## KLiPuCl₅ in C2/c, no. 15
r²SCAN+rVV10 results
volume of the unit cell (32 atoms): 928.6 Å³

## LiScSe2 in R3m
PBEsol results
volume of the unit cell (hexagonal axes): 309.7 Å³
number of formula units Z: 3
volume per atom: 25.81 Å³

## BiGeO2(AsO4) in P1
HSE06 results
volume of the unit cell (Z = 1): 142.0 Å³

## HfI₂Cl₂ in P2/c, no. 13
r²SCAN+rVV10 results
volume of the unit cell: 344.2 Å³
number of formula units Z: 2
volume per atom: 34.42 Å³

## Ba2TiGe2O8 in P4bm
r²SCAN+rVV10 results
volume of the unit cell: 405.1 Å³
number of atoms in the cell: 26

## Sb₄As₂Te₃ in P-3m1, no. 164
r²SCAN+rVV10 results
volume of the unit cell (Z = 8): 2126 Å³

## zinc selenide in Fm-3m, no. 225
HSE03 results
volume of the unit cell (8 atoms): 152.1 Å³

## Ga₂AlN₂P in P3m1, no. 156
PBEsol results
volume of the unit cell (Z = 1): 82.38 Å³

## Hf₃Zn₁₁ in Immm, no. 71
r2SCAN results
volume of the unit cell: 433.7 Å³
number of atoms in the cell: 28

## Rb₂TiBr₄Cl₂ in I4/mmm, no. 139
r²SCAN+rVV10 results
volume of the unit cell: 534.9 Å³
number of formula units Z: 2

## La₂Ir₄Ge₃P in P-4m2, no. 115
r2SCAN results
volume of the unit cell: 183.6 Å³
number of formula units Z: 1

## Ca₂AlIn₃O₈ in Pm, no. 6
HSE06 results
volume of the unit cell (14 atoms): 182.3 Å³

## NaCu₂F₆ in C2/m, no. 12
r2SCAN results
volume of the unit cell (18 atoms): 220.1 Å³

## La₂AgC in R-3m, no. 166
HSE06 results
volume of the unit cell (hexagonal axes): 302.5 Å³
number of formula units Z: 3
volume per atom: 25.21 Å³

## Pt4Zn3Ge5 in P-43m
r2SCAN results
volume of the unit cell (Z = 1): 211.0 Å³
volume per atom: 17.58 Å³

## sodium tetrathiotantalate in P-43m, no. 215
r2SCAN results
volume of the unit cell: 326.9 Å³
number of atoms in the cell: 8